| crystal | space group | case | theory | remark | result |
|---|---|---|---|---|---|
| Pd13Ag3 | Amm2 | - | DFT-r2SCAN | - | ωp 4.39 eV; root-mean-square Fermi velocity 3.07 ×10⁵ m/s; resistivity–mean free path product (ρλ) 10.6 ×10⁻¹⁶ Ω m²; ħω_p,min 4.09 eV; maximum plasma frequency 4.65 eV; electrical resistivity times electron mean free path (ρ·λ) for transport along the best axis 9.80 ×10⁻¹⁶ Ω m² |
| PrH2(111) on top of LaVO4(010) | - | - | r2SCAN+rVV10 with HSE06 band edges | this method failed a lab check: a barrier's change between two metals on one substrate; 4f levels left out | barrier height ΦBn 0.59 eV; barrier height ΦBp 4.52 eV |
| P212121 Ag2SiO3(001) on P-421m AgYTe2(100) | - | - | r2SCAN+rVV10 with HSE06 band edges | - | valence band offset (film relative to the substrate) -0.25 eV; conduction band offset (film relative to the substrate) 0.33 eV |
| NbRhIr4 | Cmmm, #65 | - | DFT-r2SCAN | - | Fermi-level density of states g(EF) in the presence of SOC 0.60 per eV per atom; E_coh with spin-orbit coupling 6.60 eV atom⁻¹ |
| Tl2EuP4O12 | I-4, #82 | - | DFT-r2SCAN | - | mean atomic volume 15.5 A^3/atom |
| TlBiS2 | R-3m | - | r2SCAN+rVV10 | - | mean phonon frequency ⟨ω⟩ for Tl atoms 43 cm-1; mean phonon frequency ⟨ω⟩ for Bi atoms 73 cm-1; mean phonon frequency ⟨ω⟩ for S atoms 177 cm-1 |
| ScZrRuCo | P4mm, #99 | (110) slab, slab thickness = 4.5 Å | DFT-HSE06 | doubtful: it includes the strain energy of another functional's geometry | surface energy γ 2.12 J m⁻² |
| RbVF4 | Cmmm, #65 | - | r2SCAN+U | - | mean atomic volume 16.3 A^3/atom |
| Bi2S3 | C2/m | (001) surface, ending in Bi over S and, on the other side, ending in S over Bi | r2SCAN+rVV10 | - | mean specific surface energy 0.50 J m⁻²; half the trace of the mean surface stress tensor (tensile positive) 0.0 N/m |
| Na2Hf(BO3)2 | R-3, #148 | - | DFT-r2SCAN | - | Hf quadrupolar coupling magnitude 606 MHz; highest-frequency Hf NQR line 130 MHz; zz component of the B electric-field-gradient tensor in its principal axis system 2.77 ×10²¹ V/m²; B-site field-gradient asymmetry parameter 0.00; B quadrupolar coupling magnitude 2.72 MHz; highest-frequency B NQR line 1.36 MHz |
| In3Te2Se2 | C2/m, #12 | - | r2SCAN+rVV10 | - | formation energy per atom -0.51 eV atom⁻¹ |
| Cs2KHgCl5 | Cmc2_1, #36 | - | r2SCAN+rVV10 | - | shortest Hg–Cl distance 2.53 angstrom; shortest K–Cl distance 3.02 angstrom; shortest Cs–Cl distance 3.32 angstrom |